Simulation summary

Crystal & Symmetry & Method & Result \\
\hline
Mo$_{4}$SiC$_{2}$P & P-6m2 & GGA-PBEsol & unit cell volume 99.92 Å³; number of formula units Z 1 \\
Rh$_{3}$Ni & Pmmm & PET-OMat-S (machine-learned potential) & unit-cell volume (Z = 1) 53.27 Å³; volume per atom 13.32 Å³ \\
1T-tantalum(IV) sulfide & - & LDA+SOC & unit-cell volume (Z = 1) 53.69 Å³; volume per atom 17.90 Å³ \\
KLi$_{5}$F$_{6}$ & C2/m & PET-MAD-S 1.6 (machine-learned potential) & volume of the unit cell (Z = 2) 243.4 Å³; volume per atom 10.14 Å³ \\